Task: estimate the MACE-MPA-0 (machine-learned potential) result for MgSb2 (I4/mcm).
Answer: minimum optical phonon frequency ω_min at the Γ point (imaginary modes negative) -45.33 cm^-1

As measured, unstrained AlAs (F-43m) has a thermal conductivity of 0.91 W/(cm K). As measured, unstrained AlAs (zincblende, F-43m) has a thermal conductivity of 0.91 W/(cm K) (300 K) and a thermal conductivity of 91 W/(m K) (298 K).
Task: estimate the PET-OMAD-S (machine-learned potential) result for zinc-blende AlAs (under uniaxial strain of +0.8% in the [001] direction).
Answer: minimum optical phonon frequency ω_min at the Γ point (imaginary modes negative) 348.3 cm^-1, average κ_L at room temperature 63.80 W m-1 K-1, κ_lat ⊥ c at room temperature 63.00 W m-1 K-1, phonon thermal conductivity along the c-axis at room temperature 65.41 W m-1 K-1 and average lattice thermal conductivity of the isotopically pure crystal at room temperature 63.80 W m-1 K-1

Q: What does DFT (PBEsol) give for Ga2InN3 (I-4m2)?
A: The minimum optical phonon frequency ω_min at the Γ point (imaginary modes negative) is 121.5 cm^-1, the average κ_L at room temperature is 82.45 W m-1 K-1, the κ_lat ⊥ c at room temperature is 95.89 W m-1 K-1 and the average lattice thermal conductivity of the isotopically pure crystal at room temperature is 91.48 W m-1 K-1.

Task: estimate the DFT (PBEsol) result for L12 YPt3 (Pm-3m).
Answer: minimum optical phonon frequency ω_min at the Γ point (imaginary modes negative) 123.7 cm^-1, electron-phonon coupling strength λ 0.275 and electron mean free path at room temperature 11.30 nm

Q: What does DFT (PBEsol) give for LiNbO2 (P63/mmc) (-1.5% biaxial strain in the (0001) plane)?
A: The minimum optical phonon frequency ω_min at the Γ point (imaginary modes negative) is 73.96 cm^-1, the average κ_L at room temperature is 30.98 W m-1 K-1, the κ_lat ⊥ c at room temperature is 43.56 W m-1 K-1, the phonon thermal conductivity along the c-axis at room temperature is 5.817 W m-1 K-1 and the average lattice thermal conductivity of the isotopically pure crystal at room temperature is 31.55 W m-1 K-1.

Task: estimate the DFT (PBEsol) result for K3AuO (Pm-3m).
Answer: minimum optical phonon frequency ω_min at the Γ point (imaginary modes negative) 45.57 cm^-1

Q: What does DFT (PBEsol) give for RuMoCSi (P3m1)?
A: The minimum optical phonon frequency ω_min at the Γ point (imaginary modes negative) is 101.1 cm^-1.

Task: estimate the PET-OMat-S (machine-learned potential) result for TiSi2C3 (I-4m2).
Answer: minimum optical phonon frequency ω_min at the Γ point (imaginary modes negative) 198.0 cm^-1